Calculated properties

formula	symmetry	case	method	remark	calculated band gap Eg [eV]
InAl4BP6	Cm, monoclinic	-	rMS-RPBEl	-	1.09
AcMg2VN4	Pmn21, orthorhombic	-	hybrid DFT (HSE06)	-	3.39
Cs2SrZn2S4	C2/m, monoclinic	-	PBEsol0	-	3.98
USbAsO6	-	isolated sheet	DFT (PBEsol)	-	2.17
Na9Co2O7	Pca21, orthorhombic	-	r2SCAN+U	-	1.73
C26H16N8O4	P-1, triclinic	-	hybrid DFT (HSE06)	-	2.15
LiPmTe2	P3m1, trigonal	-	hybrid DFT (HSE06)	4f levels left out	1.97
ScZr2Mn9	C2, monoclinic	-	DFT (r2SCAN)	-	0.00
Ag3Bi2	C2/m, monoclinic	in the Ag3In2 lattice	DFT (r2SCAN)	-	0.00
RbNaTl2Cl4	P2/m, monoclinic	-	hybrid DFT (HSE06)	-	3.96
AgCu2PSe4	I-42m, tetragonal	-	hybrid DFT (HSE06)	-	1.26
FeCo2Ga3	P4/mmm, tetragonal	+3% equibiaxial strain in (001), other strain components zero	MVS	-	0.00
Al2SSe2	P-3m1, trigonal	-	HSE03	-	1.03
Zn3SSeTe	Cm, monoclinic	-	hybrid DFT (HSE06)	-	2.13
Mn2TaTe6	C2/m, monoclinic	-	hybrid DFT (HSE06)	-	0.00
Ba3Co2RuO9	Cm, monoclinic	-	hybrid DFT (HSE06)	-	2.62